Computed values

compound; space group; method; excess enthalpy over a mechanical mixture of Cc LaCoC₂ and Cc LaCoB₂ [meV per atom]
La2Co2B3C; P1; DFT (PBEsol); 2.821